With PET-OMAD-S (machine-learned potential), we obtain for cubic MgPtNiIn (No. 216) a unit-cell volume (16 atoms) of 246.8 Å³ and a volume per atom of 15.43 Å³.

Calculations on Ca3Mg2Al7 (C2/m) with PET-MAD-S 1.6 (machine-learned potential) yield a unit-cell volume of 515.4 Å³ and a number of formula units Z of 2.

With MACE-MPA-0 (machine-learned potential), we obtain for cubic TaCoCu₄ (No. 216) a unit-cell volume (24 atoms) of 295.2 Å³.

With PBE+D3(BJ), we obtain for 1T-hafnium diselenide a unit-cell volume (Z = 1) of 72.54 Å³.

Calculations on orthorhombic ordered Pt₂Si₀.₅Ge₀.₅ (No. 74) with HSE06 yield a unit-cell volume (24 atoms) of 368.2 Å³ and a volume per atom of 15.34 Å³.

Calculations on orthorhombic YCu₂BiO₂Se₂ (No. 35) with r2SCAN yield a unit-cell volume (48 atoms) of 807.5 Å³.

With r2SCAN, we obtain for tetragonal Ti₄In₂C (No. 141) a unit-cell volume of 457.0 Å³ and a number of formula units Z of 4.

Calculations on trigonal Pd₂AuAgSn (No. 156) with MACE-MPA-0 (machine-learned potential) yield a unit-cell volume (Z = 1) of 97.97 Å³.

Calculations on hexagonal GeAs₂O₇ (No. 176) with HSE06 yield a unit-cell volume of 276.5 Å³ and a number of atoms in the cell of 20.

Calculations on LuIn2Ga2N5 (Imm2) with PET-MAD-S 1.6+D3(BJ) (machine-learned potential) yield a unit-cell volume of 276.4 Å³ and a number of formula units Z of 2.

With HSE06, we obtain for NaScSe2 (R-3m) a unit-cell volume (hexagonal axes, 12 atoms) of 276.0 Å³ and a volume per atom of 23.00 Å³.

With HSE06+D3(BJ), we obtain for orthorhombic nitrosyl fluoride (No. 19) (remark: doubtful: it relaxed to a cell whose proportions differ from the given one's by over 8%) a unit-cell volume (12 atoms) of 198.4 Å³.

Calculations on orthorhombic RbSb (No. 19) with MS2 yield a unit-cell volume (16 atoms) of 688.5 Å³.

With PBEsol, we obtain for Rb4KNaSb2 (P-6m2) a unit-cell volume (8 atoms) of 341.7 Å³.

With r2SCAN, we obtain for BaPd2Al (P63/mmc) a unit-cell volume (Z = 2) of 190.9 Å³.

With rev-vdW-DF2, we obtain for hexagonal ScBN₂ (No. 187) a unit-cell volume of 122.3 Å³ and a number of atoms in the cell of 12.